Simulation summary

At the r2SCAN+rVV10 level, non-crystalline 27.4Ga$_{2}$O$_{3}$·43MgO·20.7In$_{2}$O$_{3}$·8.9SnO$_{2}$ (remark: a learned potential made the glass) shows a harmonic heat capacity (500 K) of 0.564 J/(g K) and a harmonic heat capacity (600 K) of 0.583 J/(g K).
At the r2SCAN+rVV10 level, non-crystalline Ga$_{15}$Ge$_{9}$As$_{20}$Te$_{56}$ (remark: a learned potential made the glass) shows a harmonic heat capacity (100 K) of 0.183 J/(g K), a harmonic heat capacity (150 K) of 0.211 J/(g K), a harmonic heat capacity (200 K) of 0.223 J/(g K), a harmonic heat capacity (250 K) of 0.229 J/(g K), a harmonic heat capacity (300 K) of 0.233 J/(g K) and a harmonic heat capacity (400 K) of 0.236 J/(g K).
According to r2SCAN+rVV10, non-crystalline Si$_{0.73}$Al$_{0.27}$O$_{0.541}$N$_{0.883}$ (remark: a learned potential made the glass) has a harmonic heat capacity (100 K) of 0.192 J/(g K), a harmonic heat capacity (150 K) of 0.348 J/(g K), a harmonic heat capacity (200 K) of 0.491 J/(g K), a harmonic heat capacity (250 K) of 0.614 J/(g K), a harmonic heat capacity (300 K) of 0.717 J/(g K) and a harmonic heat capacity (400 K) of 0.870 J/(g K).
According to r²SCAN, a-Co$_{39}$Fe$_{34}$B$_{22}$P$_{5}$ (remark: a learned potential made the glass) has a harmonic heat capacity (500 K) of 0.508 J/(g K) and a harmonic heat capacity (600 K) of 0.518 J/(g K).
At the r2SCAN+rVV10 level, non-crystalline 64.9ZrO$_{2}$·27HfO$_{2}$·8.1Al$_{2}$O$_{3}$ (remark: a learned potential made the glass) shows a harmonic heat capacity (500 K) of 0.481 J/(g K) and a harmonic heat capacity (600 K) of 0.498 J/(g K).
At the r2SCAN+rVV10 level, amorphous Hf90Ge5Te5 oxide (remark: a learned potential made the glass) shows a harmonic heat capacity (500 K) of 0.329 J/(g K) and a harmonic heat capacity (600 K) of 0.340 J/(g K).
At the r2SCAN+rVV10 level, non-crystalline Al$_{0.65}$Si$_{0.19}$B$_{0.16}$O$_{0.831}$N$_{0.509}$ (remark: a learned potential made the glass) shows a harmonic heat capacity (500 K) of 1.03 J/(g K) and a harmonic heat capacity (600 K) of 1.10 J/(g K).